{"formula": "V2ZnN", "sg": "R-3m, rhombohedral", "case": "(11-20)-oriented surface, thickness t = 5.7 Å", "xc": "PBEsol+DMFT", "electronic specific-heat coefficient γ [mJ/(mol K²)]": 12.172}